First-principles data

HSE06 + SOC run on monoclinic CuNaO2 (C2/m, no. 12), free carriers (electrons) finished: thermoelectric power at 900 K and a carrier density of 1e+18 cm⁻³ = -746 μV/K, thermoelectric power at 900 K and a carrier density of 1e+19 cm⁻³ = -548 μV/K, thermoelectric power at 900 K and a carrier density of 1e+20 cm⁻³ = -352 μV/K, thermoelectric power at 900 K and a carrier density of 1e+21 cm⁻³ = -172 μV/K